Computed values

Task: estimate the PET-MAD-S 1.6 (machine-learned potential) result for Rb2InBiBrCl5 [P1].
Answer: cell volume V 356.2 Å³, number of formula units Z 1 and volume per atom 35.62 Å³

Task: estimate the GGA-PBEsol result for CaSr3S4 [Cmmm, no. 65].
Answer: unit-cell volume 408.6 Å³ and number of formula units Z 2

Q: What does HISS give for B2 ZnSc?
A: The cell volume is 37.51 Å³ and the number of formula units Z is 1.

Q: What does PET-OMat-S (machine-learned potential) give for Y2Pd2SiTe [R3m]?
A: The cell volume V (hexagonal axes) is 411.9 Å³, the number of formula units Z is 3 and the volume per atom is 22.88 Å³.

Task: estimate the r2SCAN+U result for HfTi3O5 [Cm].
Answer: cell volume V 205.0 Å³ and number of formula units Z 2

Task: estimate the PET-OMat-S (machine-learned potential) result for VTi2HfO8 [P2, no. 3].
Answer: unit-cell volume (12 atoms) 147.6 Å³ and volume per atom 12.30 Å³

Task: estimate the r2SCAN meta-GGA result for Au2GeBi [R3m, no. 160].
Answer: unit cell volume (hexagonal axes) 271.7 Å³, number of formula units Z 3 and volume per atom 22.64 Å³

Q: What does optB86b-vdW give for Pd2CaP4 [I4/mmm, no. 139]?
A: The cell volume (Z = 2) is 266.2 Å³ and the volume per atom is 19.02 Å³.

Task: estimate the GGA-PBEsol result for Pt2CoCr [P4/mmm, no. 123] (remark: doubtful).
Answer: cell volume (Z = 1) 52.85 Å³

Q: What does r2SCAN meta-GGA give for SrO [P6_3/mmc, no. 194]?
A: The volume of the unit cell is 67.68 Å³, the number of formula units Z is 2 and the volume per atom is 16.92 Å³.

Q: What does HSE06 hybrid DFT give for Mg2BaS3 [Immm, no. 71]?
A: The volume of the unit cell is 276.4 Å³ and the number of formula units Z is 2.

Q: What does GGA-PBE give for VNb3 [Fm-3m, no. 225]?
A: The volume of the conventional unit cell is 272.1 Å³ and the number of atoms in the cell is 16.